{"formula": "sillenite Bi₁₂SiO₂₀(100)/orthorhombic SrGd₂O₄(001) interface", "xc": "r2SCAN+rVV10 with HSE06 band edges", "remark": "4f levels left out", "valence offset (film less substrate) [eV]": 0.21}
{"formula": "cation-ordered rock-salt Li₃NbO₄(110)/orthorhombic BaSiO₃(001) interface", "xc": "r2SCAN+rVV10 with HSE06 band edges", "valence offset (film less substrate) [eV]": 0.02, "conduction offset (film less substrate) [eV]": -0.96}